Simulation summary

Task: estimate the DFT (r2SCAN) result for Rb2Zn3S4 [Ibam] (T = 300 K).
Answer: phonon thermal conductivity along the a axis 1.8 W m-1 K-1, lattice thermal conductivity along the b axis 1.6 W m-1 K-1 and c-axis lattice thermal conductivity 1.1 W m-1 K-1

Task: estimate the DFT (r2SCAN) result for Zr3Al4C6 [R-3m] (T = 600 K) (remark: metallic, and in good metals electrons carry most of the heat; by r2SCAN, their part is 20 W/(m K) at 300 K; the lattice part leaves out scattering by electrons, so may be too high).
Answer: phonon thermal conductivity along the a axis 13 W m-1 K-1, lattice thermal conductivity along the b axis 13 W m-1 K-1 and c-axis lattice thermal conductivity 4.4 W m-1 K-1

Task: estimate the DFT (r2SCAN) result for Cu2InBSe4 [I-4] (at 300 K).
Answer: phonon thermal conductivity along the a axis 3.4 W m-1 K-1, lattice thermal conductivity along the b axis 3.4 W m-1 K-1 and c-axis lattice thermal conductivity 3.3 W m-1 K-1

Q: What does r2SCAN+rVV10 give for Pb2HgO2I2 [C2/m] (T = 600 K)?
A: The lattice thermal conductivity is 0.70 W m-1 K-1, the isotopically pure κph is 0.70 W m-1 K-1, the lattice thermal conductivity at a grain size of 100 nm is 0.63 W m-1 K-1, the lattice thermal diffusivity is 0.44 mm²/s, the volumetric specific heat at constant volume is 1.58 MJ/(m³ K) and the heat-capacity-weighted relative anharmonic linewidth (% of phonon frequency) is 7.9.

Task: estimate the r2SCAN+rVV10 result for chalcopyrite-ordered GaSb0.5As0.5 (T = 300 K).
Answer: lattice thermal conductivity 22 W m-1 K-1, isotopically pure κph 22 W m-1 K-1, lattice thermal conductivity at a grain size of 100 nm 8.6 W m-1 K-1, lattice thermal diffusivity 14 mm²/s, volumetric specific heat at constant volume 1.54 MJ/(m³ K) and heat-capacity-weighted relative anharmonic linewidth (% of phonon frequency) 0.50

Task: estimate the r2SCAN+U result for CaMgCoF6 [P-31c] (at 300 K).
Answer: phonon thermal conductivity along the a axis 6.8 W m-1 K-1, lattice thermal conductivity along the b axis 6.8 W m-1 K-1 and c-axis lattice thermal conductivity 4.8 W m-1 K-1

Task: estimate the r2SCAN+rVV10 result for Cd3SeS2 [Fdd2] (T = 300 K).
Answer: lattice thermal conductivity 4.2 W m-1 K-1, isotopically pure κph 4.3 W m-1 K-1, lattice thermal conductivity at a grain size of 100 nm 2.2 W m-1 K-1, lattice thermal diffusivity 2.8 mm²/s, volumetric specific heat at constant volume 1.49 MJ/(m³ K) and heat-capacity-weighted relative anharmonic linewidth (% of phonon frequency) 1.8

Q: What does DFT (r2SCAN) give for CdAl4As4S [R3m] (T = 300 K)?
A: The phonon thermal conductivity along the a axis is 25 W m-1 K-1, the lattice thermal conductivity along the b axis is 25 W m-1 K-1 and the c-axis lattice thermal conductivity is 8.6 W m-1 K-1.

Q: What does DFT (r2SCAN) give for MgHf2O5 [Cmcm] (T = 600 K)?
A: The phonon thermal conductivity along the a axis is 6.0 W m-1 K-1, the lattice thermal conductivity along the b axis is 4.3 W m-1 K-1 and the c-axis lattice thermal conductivity is 5.4 W m-1 K-1.

Task: estimate the DFT (r2SCAN) result for ordered Sc0.25Ga0.75N [Cm] (T = 600 K).
Answer: phonon thermal conductivity along the a axis 26 W m-1 K-1, lattice thermal conductivity along the b axis 35 W m-1 K-1 and c-axis lattice thermal conductivity 25 W m-1 K-1

Task: estimate the r2SCAN+rVV10 result for Cd2Ge2As3P [C2] (at 600 K).
Answer: phonon thermal conductivity along the a axis 3.1 W m-1 K-1, lattice thermal conductivity along the b axis 3.2 W m-1 K-1 and c-axis lattice thermal conductivity 3.2 W m-1 K-1

Task: estimate the DFT (r2SCAN) result for BaPr2CuO5 [P4/mbm] (at 300 K).
Answer: lattice thermal conductivity 3.5 W m-1 K-1, isotopically pure κph 3.5 W m-1 K-1, lattice thermal conductivity at a grain size of 100 nm 2.8 W m-1 K-1, lattice thermal diffusivity 1.5 mm²/s, volumetric specific heat at constant volume 2.37 MJ/(m³ K) and heat-capacity-weighted relative anharmonic linewidth (% of phonon frequency) 2.7

Task: estimate the DFT (r2SCAN) result for ordered CuIn0.5Al0.5SeS [C2] (T = 300 K).
Answer: lattice thermal conductivity 5.1 W m-1 K-1, isotopically pure κph 5.2 W m-1 K-1, lattice thermal conductivity at a grain size of 100 nm 2.2 W m-1 K-1, lattice thermal diffusivity 2.9 mm²/s, volumetric specific heat at constant volume 1.78 MJ/(m³ K) and heat-capacity-weighted relative anharmonic linewidth (% of phonon frequency) 2.9

Task: estimate the DFT (r2SCAN) result for monoclinic LiYO2 (T = 600 K).
Answer: phonon thermal conductivity along the a axis 3.8 W m-1 K-1, lattice thermal conductivity along the b axis 3.5 W m-1 K-1 and c-axis lattice thermal conductivity 3.3 W m-1 K-1

Q: What does DFT (r2SCAN) give for BaB2C2 [I4/mcm] (T = 300 K)?
A: The lattice thermal conductivity is 33 W m-1 K-1, the isotopically pure κph is 36 W m-1 K-1, the lattice thermal conductivity at a grain size of 100 nm is 21 W m-1 K-1, the lattice thermal diffusivity is 19 mm²/s, the volumetric specific heat at constant volume is 1.79 MJ/(m³ K) and the heat-capacity-weighted relative anharmonic linewidth (% of phonon frequency) is 0.62.

Q: What does r2SCAN+U give for BiNi2InO6 [R3] (T = 300 K)?
A: The lattice thermal conductivity is 12 W m-1 K-1, the isotopically pure κph is 12 W m-1 K-1, the lattice thermal conductivity at a grain size of 100 nm is 5.6 W m-1 K-1, the lattice thermal diffusivity is 4.1 mm²/s, the volumetric specific heat at constant volume is 2.84 MJ/(m³ K) and the heat-capacity-weighted relative anharmonic linewidth (% of phonon frequency) is 1.5.

Task: estimate the DFT (r2SCAN) result for double perovskite Ca2InNbO6 (T = 600 K).
Answer: lattice thermal conductivity 2.6 W m-1 K-1, isotopically pure κph 2.6 W m-1 K-1, lattice thermal conductivity at a grain size of 100 nm 2.3 W m-1 K-1, lattice thermal diffusivity 0.83 mm²/s, volumetric specific heat at constant volume 3.11 MJ/(m³ K) and heat-capacity-weighted relative anharmonic linewidth (% of phonon frequency) 6.2

Task: estimate the DFT (r2SCAN) result for Cd3BeO4 [Pmn21] (T = 300 K).
Answer: phonon thermal conductivity along the a axis 4.9 W m-1 K-1, lattice thermal conductivity along the b axis 3.8 W m-1 K-1 and c-axis lattice thermal conductivity 5.8 W m-1 K-1

Q: What does r2SCAN+U give for mawbyite (PbFe2(AsO4)2(OH)2) (T = 300 K)?
A: The phonon thermal conductivity along the a axis is 2.1 W m-1 K-1, the lattice thermal conductivity along the b axis is 2.3 W m-1 K-1 and the c-axis lattice thermal conductivity is 1.8 W m-1 K-1.

Q: What does r2SCAN+rVV10 give for RbIn3S5 [P2/m] (T = 300 K)?
A: The lattice thermal conductivity is 0.90 W m-1 K-1, the isotopically pure κph is 0.91 W m-1 K-1, the lattice thermal conductivity at a grain size of 100 nm is 0.82 W m-1 K-1, the lattice thermal diffusivity is 0.57 mm²/s, the volumetric specific heat at constant volume is 1.57 MJ/(m³ K) and the heat-capacity-weighted relative anharmonic linewidth (% of phonon frequency) is 5.5.

Q: What does DFT (r2SCAN) give for ZrS2 [P21/m] (at 300 K)?
A: The lattice thermal conductivity is 9.6 W m-1 K-1, the isotopically pure κph is 9.9 W m-1 K-1, the lattice thermal conductivity at a grain size of 100 nm is 5.8 W m-1 K-1, the lattice thermal diffusivity is 5.3 mm²/s, the volumetric specific heat at constant volume is 1.81 MJ/(m³ K) and the heat-capacity-weighted relative anharmonic linewidth (% of phonon frequency) is 1.0.
Measurements on ZrS2 (P-3m1) find a thermal conductivity of 2.22 W/(m K).

Q: What does DFT (r2SCAN) give for Pd17Se15 [Pm-3m] (at 600 K) (remark: metallic, and in good metals electrons carry most of the heat; the lattice part leaves out scattering by electrons, so may be too high)?
A: The lattice thermal conductivity is 0.86 W m-1 K-1, the isotopically pure κph is 0.87 W m-1 K-1, the lattice thermal conductivity at a grain size of 100 nm is 0.74 W m-1 K-1, the lattice thermal diffusivity is 0.40 mm²/s, the volumetric specific heat at constant volume is 2.14 MJ/(m³ K) and the heat-capacity-weighted relative anharmonic linewidth (% of phonon frequency) is 5.1.

Q: What does r2SCAN+U give for Sr2NiTeO6 [P21/c] (T = 300 K)?
A: The phonon thermal conductivity along the a axis is 2.4 W m-1 K-1, the lattice thermal conductivity along the b axis is 2.5 W m-1 K-1 and the c-axis lattice thermal conductivity is 2.2 W m-1 K-1.

Task: estimate the r2SCAN+rVV10 result for K2AgBi [Cmcm] (at 300 K).
Answer: lattice thermal conductivity 0.78 W m-1 K-1, isotopically pure κph 0.78 W m-1 K-1, lattice thermal conductivity at a grain size of 100 nm 0.60 W m-1 K-1, lattice thermal diffusivity 0.66 mm²/s, volumetric specific heat at constant volume 1.17 MJ/(m³ K) and heat-capacity-weighted relative anharmonic linewidth (% of phonon frequency) 7.3